compound	space group	case	functional	result
La6PS5	C2/m	(10-1) surface, ending in La6PS5 over La6PS5	r2SCAN+rVV10	outward shift δz of outer La atoms with respect to mid-slab -0.14 Å; outward shift δz of outer P atoms with respect to mid-slab 0.06 Å; outward shift δz of outer S atoms with respect to mid-slab 0.08 Å
spinel CdIn2O4	Fd-3m	-2% biaxial strain in the (110) plane	PBEsol	E_strain 7.266 meV atom⁻¹; direction-averaged in-plane stress σ_ip (positive for tension) -4.174 GPa